Simulation summary

crystal; symmetry; functional; result
trigonal Hg1 Te2; P3_221, trigonal; hybrid DFT (HSE06); theoretical minimum direct band gap 1.43 eV
monoclinic O9 Sr2 V3; P2_1/c, monoclinic; hybrid DFT (HSE06); theoretical minimum direct band gap 3.10 eV
monoclinic Bi1 O6 Sb3; P2_1, monoclinic; hybrid DFT (HSE06); theoretical minimum direct band gap 2.91 eV
Yb4Mg4Fe3H22; P-43m; hybrid DFT (HSE06); "theoretical minimum direct band gap 1.92 eV; theoretical band-gap energy (incl. SOC) 1.35 eV; theoretical minimum direct band gap with spin-orbit coupling 1.35 eV"
triclinic Au1 Br6 Rb2 Sb1; P1, triclinic; r²SCAN+rVV10; "theoretical minimum direct band gap 2.64 eV; theoretical band-gap energy (incl. SOC) 2.30 eV"
cubic Al1 Fe1 Ru1 Ta1; F-43m, cubic; hybrid DFT (HSE06); "theoretical minimum direct band gap 1.36 eV; theoretical band-gap energy (incl. SOC) 1.12 eV"
Bi2Ti4O11; C2/c; hybrid DFT (HSE06); theoretical minimum direct band gap 3.95 eV
monoclinic Co3 Fe1 Li3 O8; C2/m, monoclinic; hybrid DFT (HSE06); theoretical minimum direct band gap 2.70 eV
triclinic Br6 C1 La3; P-1, triclinic; hybrid DFT (HSE06); theoretical minimum direct band gap 1.17 eV
monoclinic Cl5 Cu1 Mn1 Tl1; C2/c, monoclinic; hybrid DFT (HSE06); "theoretical minimum direct band gap 1.30 eV; theoretical band-gap energy (incl. SOC) 1.16 eV"
LaY3Se6; P21/m; hybrid DFT (HSE06); theoretical minimum direct band gap 1.42 eV
BiInSe3; R3m; hybrid DFT (HSE06); theoretical minimum direct band gap 1.27 eV
rhombohedral Ce1 Cs2 Ge2 O6; R-3m, rhombohedral; r²SCAN+U; theoretical minimum direct band gap 1.61 eV
RbYTe2; P63/mmc; hybrid DFT (HSE06); theoretical minimum direct band gap 2.91 eV
C9H16CuN2O7; P-1; hybrid DFT (HSE06); theoretical minimum direct band gap 4.52 eV
Ba3Rh2H12; P-3m1; hybrid DFT (HSE06); "theoretical minimum direct band gap 4.31 eV; theoretical band-gap energy (incl. SOC) 4.04 eV"